Computed values

Crystal	Space group	Functional	Result
tetragonal Th<sub>4</sub>Si<sub>2</sub>AsSe	I4/mmm	r2SCAN+rVV10	interband ε2 (3 eV) 13; interband ε2 (5 eV) 7.2
rhombohedral Cu<sub>3</sub>Co<sub>3</sub>S<sub>8</sub>	R-3m	r2SCAN	interband ε2 (3 eV) 8.7; interband ε2 (5 eV) 2.8
monoclinic Y<sub>6</sub>Si<sub>2</sub>BiTe<sub>3</sub>	C2/m	r2SCAN+rVV10	interband ε2 (3 eV) 9.1; interband ε2 (5 eV) 10
tetragonal IrAl<sub>3</sub>	P4<sub>2</sub>/mnm	r2SCAN	interband ε2 (3 eV) 17; interband ε2 (5 eV) 11
orthorhombic LaYPt<sub>2</sub>Ge<sub>4</sub>	Immm	r2SCAN	interband ε2 (3 eV) 14; interband ε2 (5 eV) 9.4
rhombohedral BaPtAgIn	R3m	r2SCAN	interband ε2 (0.5 eV) 64; interband ε2 (0.75 eV) 38; interband ε2 (1 eV) 20; interband ε2 (1.25 eV) 14; interband ε2 (1.5 eV) 10; interband ε2 (2 eV) 6.6
hexagonal Ti<sub>2</sub>Mn<sub>3</sub>Ga	P6<sub>3</sub>/mmc	r2SCAN	interband ε2 (3 eV) 17; interband ε2 (5 eV) 7.6
orthorhombic Ti<sub>3</sub>PO	Cmcm	r2SCAN	interband ε2 (3 eV) 12; interband ε2 (5 eV) 10
ZnRu2B	Cmcm, no. 63	r2SCAN	interband ε2 (0.5 eV) 50; interband ε2 (0.75 eV) 34; interband ε2 (1 eV) 26; interband ε2 (1.25 eV) 23; interband ε2 (1.5 eV) 20; interband ε2 (2 eV) 21
tetragonal Ta<sub>4</sub>ZnGe	P4/mcc	r2SCAN	interband ε2 (0.5 eV) 41; interband ε2 (0.75 eV) 31; interband ε2 (1 eV) 25; interband ε2 (1.25 eV) 24; interband ε2 (1.5 eV) 24; interband ε2 (2 eV) 24
Ag2Ga7	P-31m	r2SCAN	interband ε2 (0.5 eV) 171; interband ε2 (0.75 eV) 97; interband ε2 (1 eV) 71; interband ε2 (1.25 eV) 54; interband ε2 (1.5 eV) 40; interband ε2 (2 eV) 27
rhombohedral Ni<sub>3</sub>Sn<sub>2</sub>Se<sub>2</sub>	R-3m	r2SCAN	interband ε2 (3 eV) 17; interband ε2 (5 eV) 12
monoclinic Li<sub>7</sub>Sn<sub>3</sub>	P2<sub>1</sub>/m	r2SCAN	interband ε2 (0.5 eV) 14; interband ε2 (0.75 eV) 12; interband ε2 (1 eV) 18; interband ε2 (1.25 eV) 20; interband ε2 (1.5 eV) 17; interband ε2 (2 eV) 15
hcp Hf	P63/mmc	r2SCAN	interband ε2 (3 eV) 17; interband ε2 (5 eV) 6.4
orthorhombic FeNi<sub>4</sub>	Immm	r2SCAN	interband ε2 (3 eV) 13; interband ε2 (5 eV) 4.8
monoclinic YCu<sub>11</sub>Zn	C2/m	r2SCAN	interband ε2 (3 eV) 11; interband ε2 (5 eV) 4.6
orthorhombic Sc<sub>6</sub>Ni<sub>2</sub>Pt	Immm	r2SCAN	interband ε2 (0.5 eV) 63; interband ε2 (0.75 eV) 39; interband ε2 (1 eV) 27; interband ε2 (1.25 eV) 27; interband ε2 (1.5 eV) 27; interband ε2 (2 eV) 21
tetragonal Rh<sub>2</sub>IrZn	P4/mmm	r2SCAN	interband ε2 (0.5 eV) 111; interband ε2 (0.75 eV) 96; interband ε2 (1 eV) 71; interband ε2 (1.25 eV) 56; interband ε2 (1.5 eV) 42; interband ε2 (2 eV) 37
tetragonal V<sub>7</sub>Mo<sub>3</sub>Cr<sub>2</sub>	I4/mmm	r2SCAN	interband ε2 (3 eV) 25; interband ε2 (5 eV) 11
rhombohedral Ta<sub>2</sub>Co<sub>3</sub>Au<sub>2</sub>	R-3m	r2SCAN	interband ε2 (3 eV) 19; interband ε2 (5 eV) 11
orthorhombic Sr<sub>2</sub>AuAl<sub>3</sub>	Fmmm	r2SCAN	interband ε2 (0.5 eV) 78; interband ε2 (0.75 eV) 47; interband ε2 (1 eV) 33; interband ε2 (1.25 eV) 27; interband ε2 (1.5 eV) 15; interband ε2 (2 eV) 5.2
Ni3AgO	Pm-3m	r2SCAN	interband ε2 (3 eV) 12; interband ε2 (5 eV) 6.2
Th3P4-type Nd<sub>3</sub>Se<sub>4</sub>	-	r2SCAN+rVV10	interband ε2 (0.5 eV) 11; interband ε2 (0.75 eV) 3.3; interband ε2 (1 eV) 7.5; interband ε2 (1.25 eV) 6.1; interband ε2 (1.5 eV) 2.8; interband ε2 (2 eV) 2.6
rhombohedral Mg<sub>4</sub>ZrTa<sub>3</sub>N<sub>8</sub>	R-3m	r2SCAN	interband ε2 (0.5 eV) 16; interband ε2 (0.75 eV) 3.3; interband ε2 (1 eV) 1.1; interband ε2 (1.25 eV) 0.51; interband ε2 (1.5 eV) 0.24; interband ε2 (2 eV) 0.17
tetragonal Ag<sub>3</sub>Te<sub>2</sub>	P4mm	r2SCAN+rVV10	interband ε2 (3 eV) 8.4; interband ε2 (5 eV) 8.6
ZrNiCu	Cmcm	r2SCAN	interband ε2 (3 eV) 14; interband ε2 (5 eV) 9.8
tetragonal La<sub>6</sub>FeNiIn<sub>2</sub>	I4mm	r2SCAN	interband ε2 (3 eV) 10; interband ε2 (5 eV) 6.8
Mn2FeB2	P4/mbm	r2SCAN	interband ε2 (3 eV) 13; interband ε2 (5 eV) 8.5
Sc6Si5	Ibam	r2SCAN	interband ε2 (0.5 eV) 35; interband ε2 (0.75 eV) 35; interband ε2 (1 eV) 31; interband ε2 (1.25 eV) 26; interband ε2 (1.5 eV) 21; interband ε2 (2 eV) 20
ScAgZn4	F-43m	r2SCAN	interband ε2 (3 eV) 18; interband ε2 (5 eV) 6.9
PtCu2Zn3	P-3m1	r2SCAN	interband ε2 (3 eV) 6.8; interband ε2 (5 eV) 6.2
tetragonal Y<sub>2</sub>AsSe	I4<sub>1</sub>/amd	r2SCAN	interband ε2 (3 eV) 5.7; interband ε2 (5 eV) 7.9